tetragonal Au1 Mn1 (P4/mmm, No. 123); r²SCAN; electric field gradient Vzz at Mn: 0.21 ×10²¹ V/m²; electric field gradient asymmetry η at the manganese nucleus: 0.00; magnitude of e²qQ/h at the Mn site: 1.65 MHz; highest-frequency Mn NQR line: 0.495 MHz